We ran r2SCAN+D3(BJ) on Pt2TiS3Se3 (Cm) ((001) plane strained biaxially by -0.75%) and found that its lowest optical phonon at the zone centre (negative if imaginary) is 37.81 cm⁻¹.
When alpha-GeTe (R3m) is calculated with optB88-vdW, the lowest optical phonon at the zone centre (negative if imaginary) is 97.67 cm⁻¹.
When Al4N2PAs (R3m) is calculated with GGA-PBEsol, the lowest optical phonon at the zone centre (negative if imaginary) is 66.97 cm⁻¹.
We ran r²SCAN on HfSc2Te4 (Cmmm) ((001) plane strained biaxially by +2%) and found that its lowest optical phonon at the zone centre (negative if imaginary) is 27.79 cm⁻¹.
We ran GGA-PBEsol on Ag4CuAl5 (P-6m2) and found that its lowest optical phonon at the zone centre (negative if imaginary) is 35.83 cm⁻¹, its resistivity from phonons at 300 K (in the basal plane) is 10.76 μΩ cm, its resistivity from phonons at 300 K (along c) is 9.875 μΩ cm, its electron-phonon coupling constant λ is 0.360 and its electrons' mean free path at 300 K is 14.80 nm.
We ran PET-OMat-S (machine-learned potential) on BVO4 (I-4) and found that its lowest optical phonon at the zone centre (negative if imaginary) is 106.6 cm⁻¹.
We ran GGA-PBEsol on chalcopyrite GaCuSe2 (uniaxial [100] strain of +0.8%) and found that its lowest optical phonon at the zone centre (negative if imaginary) is 63.02 cm⁻¹.
When TiGe (P4/mmm) is calculated with rev-vdW-DF2, the lowest optical phonon at the zone centre (negative if imaginary) is 136.5 cm⁻¹.
We ran HSE06 on Ag2Lu (P6/mmm) and found that its lowest optical phonon at the zone centre (negative if imaginary) is 60.77 cm⁻¹.
We ran MACE-MPA-0 (machine-learned potential) on Ir3Cr (Pm-3m) ([111] axis strained by +3%, remaining dimensions unchanged) and found that its lowest optical phonon at the zone centre (negative if imaginary) is 83.42 cm⁻¹.
We ran r²SCAN on LiAsF6 (Fm-3m) and found that its lowest optical phonon at the zone centre (negative if imaginary) is -59.71 cm⁻¹, its mean electronic relative permittivity is 1.854, its long-wavelength refractive index (mean over directions) is 1.362 and its birefringence (extraordinary less ordinary index) is 0.000.
When NbTaSi (Fmmm) is calculated with GGA-PBEsol, the lowest optical phonon at the zone centre (negative if imaginary) is 110.1 cm⁻¹.
When GaNaSiO4 (I-4) is calculated with GGA-PBEsol, the lowest optical phonon at the zone centre (negative if imaginary) is 128.6 cm⁻¹, the mean electronic relative permittivity is 2.651, the mean lattice thermal conductivity at 300 K is 3.494 W/(m K), the lattice thermal conductivity across the c axis at 300 K is 3.468 W/(m K), the lattice thermal conductivity along the c axis at 300 K is 3.545 W/(m K) and the mean lattice thermal conductivity at 300 K with a single isotope of each element is 3.498 W/(m K).
We ran GGA-PBEsol on ordered Hf0.5Zr1.5Pd (P4mm) and found that its lowest optical phonon at the zone centre (negative if imaginary) is 71.83 cm⁻¹.
When PdTa (P4/nmm) is calculated with HSE06, the lowest optical phonon at the zone centre (negative if imaginary) is 137.9 cm⁻¹.
We ran LDA on Sn3S2Se4 (P-3m1) (+4.5% biaxial strain in the (0001) plane) (remark: doubtful: it relaxed to a cell whose proportions differ from the given one's by over 8%) and found that its lowest optical phonon at the zone centre (negative if imaginary) is 25.57 cm⁻¹.